| Compound | Symmetry | Functional | Compression modulus [GPa] |
|---|---|---|---|
| Sc2TiIn3 | Cmmm | r2SCAN | 78 |
| rhombohedral Ag1 Rh2 Sn4 | R-3m | r2SCAN | 97 |
| MnGa(BO3)2 | P-1 | r2SCAN+U | 182 |
| monoclinic B2 Er2 Na2 O10 Te1 | P2_1/c | r2SCAN | 113 |
| triclinic Ag4 Al5 | P-1 | r2SCAN | 99 |
| SrCaGe | F-43m | HSE06 | 34 |
| orthorhombic Cd2 Pd1 Sr1 | Cmcm | r2SCAN | 49 |
| monoclinic Ir2 Rh3 | P2_1/m | r2SCAN | 321 |